Calculations on O5 Sr1 V2 in Pmmn, orthorhombic with r²SCANh yield an Eg (r2SCANh) of 2.50 eV and an Eg,dir − Eg (r2SCANh) of 0.04 eV.